Q: What does DFT-r2SCAN give for tetragonal InCu₂ScY in P4₂/mnm?
A: The mean atomic volume is 19.5 Å^3/atom.

Q: What does DFT-HSE06 give for tetragonal Sc₂Sr₃O₅Cl₂ in I4mm?
A: The computed direct gap E_g^dir is 4.93 eV, the density is 3.71 g/cm³ and the formation energy ΔE_cp relative to the most competing phases is 118 meV atom⁻¹.